DFT results

| compound | symmetry | case | functional | average 400–700 nm optical absorption per particle volume for a small spherical nanoparticle in water [μm² per μm³] | average 700–1350 nm optical absorption per particle volume for a small spherical nanoparticle in water [μm² per μm³] | avg. imaginary dielectric constant from band-to-band transitions (800–2500 nm) |
|---|---|---|---|---|---|---|
| Y3IrGa3 | Cmcm, orthorhombic | wavelength: 633, thickness: 10 | r2SCAN | 21.1 | 5.7 | 36.1 |